DFT results

DFT-r2SCAN run on CaHf2N3 (P6_3/mmc) finished: interband ε2 at 3 eV = 1.8, interband ε2 at 5 eV = 4.7